Simulation summary

compound, space group, functional, principal component of the electric field gradient at the oxygen site [×10²¹ V/m²], EFG asymmetry (O), magnitude of e²qQ/h at the O site [MHz], max. NQR freq. (O) [MHz]
InHfTaO6, P-31c, DFT (r2SCAN), 4.84, 0.41, 3.00, 0.872